First-principles data

According to PET-OMat-S (machine-learned potential), CaFe2SiP in I4mm has a volume of 14.7 Å³/atom.